Computed values

Sr2RhCu2 in No. 71 by r²SCAN -> modulus of rigidity 23.5 GPa, Young's modulus of elasticity 61.8 GPa, transverse contraction ratio 0.31, calculated density 6.10 g/cc, bulk modulus 53.6 GPa, universal anisotropy 1.1
Cs2K4Fe2O5 in No. 12 by r²SCAN -> Néel temperature TN 21 K, magnetic transition temperature (MFA) 389 K, Weiss temperature θW -396 K, magnon bandwidth W 19 meV, spin-wave velocity vsw (maximum) 11 km/s, lowest spin-wave speed c_min 2.7 km/s